CsPmMo₂O₈ [P3̄m1] / DFT-r2SCAN / electron mass m* in the basal (ab) plane: 1.1 m_e / electron effective mass along [001]: 5.1 m_e
BaSc₂(P₂O₇)₂ [P1̄] / DFT-r2SCAN / electron effective mass me* along the b direction: 5.7 m_e / electron effective mass at 7° from the c axis: 12 m_e / effective electron mass at 2° to the a* axis: 26 m_e
Ag2GeO2F2 [C2/m] / DFT-r2SCAN / electron effective mass at 14° from the c axis: 0.27 m_e / electron effective mass me* along the b direction: 0.36 m_e / effective electron mass at 14° to the a* axis: 0.46 m_e
C12H12N2 [P-1] / r2SCAN+rVV10 / effective electron mass at 29° to the a* axis: 2.5 m_e / effective electron mass at 8° to the [101̄] direction: 2.7 m_e / effective mass of electrons at an angle of 5° to the crystallographic b axis: 12 m_e